First-principles data

Compound, Space group, Functional, Result
La4RhPSe2, "P2/m, No. 10", r2SCAN+rVV10, bulk resistivity times mean free path along the axis where the product is largest 51.6 ×10⁻¹⁶ Ω m²
Ni14CuZn, Amm2, r²SCAN, bulk resistivity times mean free path along the axis where the product is largest 9.24 ×10⁻¹⁶ Ω m²; degree of transport spin polarisation 57 %